Computed values

We ran r²SCANh on C15 HfZn2 (Fd-3m) and found that its Hf spin moment is 0.69 μB.